DFT results

[DFT (r2SCAN)] NaTaB4 in P6/mmm: unit cell volume = 61.38 Å³, number of atoms in the cell = 6, volume per atom = 10.23 Å³
[PET-OMat-S (machine-learned potential)] trigonal LiAg2TlSe2 (lithium silver thallium selenide) in No. 164: cell volume V (6 atoms) = 140.9 Å³
[PET-OMat-S (machine-learned potential)] rhombohedral Hg4SiGe3 in No. 160: unit cell volume (hexagonal axes) = 666.7 Å³, number of formula units Z = 3, volume per atom = 27.78 Å³
[hybrid DFT (HSE06)] PdNiPtSi2 in Pmc21: cell volume V (10 atoms) = 131.5 Å³
[DFT (PBE)] tetragonal intermetallic BaIr2Sn2 in No. 139: volume of the unit cell (10 atoms) = 243.9 Å³
[PET-MAD-S 1.6 (machine-learned potential)] hexagonal diamond Si: unit cell volume (4 atoms) = 80.85 Å³
[MACE-MPA-0 (machine-learned potential)] Pt5SiAs in P4/mmm: cell volume = 111.3 Å³, number of formula units Z = 1
[PBE+U] TiFeO2F2 in C2/c: unit-cell volume = 286.6 Å³, number of atoms in the cell = 24
[hybrid DFT (HSE06)] orthorhombic CrFeCoGaC in No. 47 (remark: doubtful): conventional cell volume (Z = 1) = 58.81 Å³
[DFT-LDA] HfTiN2 in C2/m: unit cell volume = 163.7 Å³, number of formula units Z = 4
[r²SCAN+U] orthorhombic BaRuF5 (barium ruthenium fluoride) in No. 19: cell volume = 401.5 Å³, number of atoms in the cell = 28, volume per atom = 14.34 Å³
[SevenNet-0 (machine-learned potential)] trigonal BaMgCu2P2 (barium magnesium copper phosphide) in No. 164: cell volume (6 atoms) = 114.4 Å³
[DFT (PBE)] tetragonal Ta7Te4 (tantalum telluride) in No. 119: conventional cell volume = 600.6 Å³, number of atoms in the cell = 22, volume per atom = 27.30 Å³
[hybrid DFT (HSE06)] tetragonal Hg2PbGeP4 in No. 82: unit-cell volume = 390.7 Å³, number of formula units Z = 2
[HSEsol] Zr4ZnGa in I422: unit cell volume (12 atoms) = 235.9 Å³
[optB88-vdW] orthorhombic Ba2Mg2SeS3 in No. 25: cell volume = 211.7 Å³, number of formula units Z = 1, volume per atom = 26.46 Å³
[optB88-vdW] ZrSeTe in C2/m: volume of the unit cell = 352.9 Å³, number of atoms in the cell = 12, volume per atom = 29.41 Å³
[HISS] orthorhombic ScAuSnS4 (scandium gold tin sulfide) in No. 74: unit cell volume = 606.4 Å³, number of atoms in the cell = 28
[DFT (PBE)] HfZr2CN2 in Immm: unit cell volume = 147.6 Å³, number of atoms in the cell = 12
[LAK] tetragonal BaSrTa2O6 (barium strontium tantalum oxide) in No. 123: cell volume V (10 atoms) = 137.7 Å³, volume per atom = 13.77 Å³
[BEEF-vdW] tetragonal TiCoGa4Ge (titanium cobalt gallium germanide) in No. 123: volume of the conventional unit cell = 111.7 Å³, number of atoms in the cell = 7, volume per atom = 15.96 Å³
[PBE+D3(BJ)] hexagonal ZrReSe4 (zirconium rhenium selenide) in No. 187: unit-cell volume (6 atoms) = 131.1 Å³, volume per atom = 21.85 Å³
[DFT (PBE)] orthorhombic intermetallic DyMo2Co10 in No. 71: volume of the unit cell (Z = 2) = 330.7 Å³, volume per atom = 12.72 Å³
[r²SCAN+rVV10] monoclinic La8Nb7VO32 (lanthanum niobium vanadium oxide) in No. 3: volume of the conventional unit cell (48 atoms) = 661.4 Å³